Calculated properties

| Formula | Symmetry | Functional | Result |
|---|---|---|---|
| tetragonal RuPtNi3Al5 | #99 | PET-OMat-S (machine-learned potential) | bulk modulus B 169 GPa |
| tetragonal LaTi2Si2N | #139 | SevenNet-l3i5 (machine-learned potential) | Hill-averaged shear modulus GH 37.96 GPa; E_Hill 103.3 GPa; C11 132.1 GPa; C12 114.3 GPa; C13 92.67 GPa; C33 295.6 GPa |